Formula  Symmetry  Functional  Result
tetragonal CFeLa₂Mg  #123  r2SCAN  energy above hull 92 meV/atom; cohesive energy 4.45 eV/atom; states at Fermi level 0.77 per eV per atom; unenhanced Sommerfeld coefficient 9.05 mJ/(mol K²); density 5.41 g/cm³
tetragonal ErSiTi  #129  PBEsol+DMFT  electronic heat capacity coefficient γ 8.010 mJ/(mol K²)